DFT results

When Zr2Nb2Pt (I4/mmm) is calculated with DFT-r2SCAN, the energy above hull is 12 meV/atom, the cohesive energy is 6.47 eV/atom, the states at Fermi level is 0.89 per eV per atom, the unenhanced Sommerfeld coefficient is 10.50 mJ/(mol K²), the density is 9.84 g/cm³ and the formation energy with spin-orbit coupling is -0.477 eV/atom.
When Pd2AuZn4 (I4/mmm, #139) is calculated with DFT-r2SCAN, the energy above hull is 59 meV/atom, the cohesive energy is 2.87 eV/atom, the states at Fermi level is 0.28 per eV per atom, the unenhanced Sommerfeld coefficient is 4.62 mJ/(mol K²), the density is 10.08 g/cm³ and the formation energy with spin-orbit coupling is -0.374 eV/atom.
When NbRh5Zn2 (I4/mmm, #139) is calculated with DFT-r2SCAN, the energy above hull is 21 meV/atom, the cohesive energy is 5.06 eV/atom, the states at Fermi level is 0.53 per eV per atom, the unenhanced Sommerfeld coefficient is 10.00 mJ/(mol K²) and the density is 11.01 g/cm³.
When chalcopyrite MgSnSb2 is calculated with DFT-r2SCAN, the lowest optical phonon at the zone centre (negative if imaginary) is 45.86 cm⁻¹, the mean linear thermal expansion coefficient at 300 K is 4.098 10⁻⁶/K, the mean Grüneisen parameter at 300 K is 0.443, the heat capacity at constant pressure at 300 K is 95.16 J/(mol K) and the entropy at 298.15 K is 161.28 J/(mol K).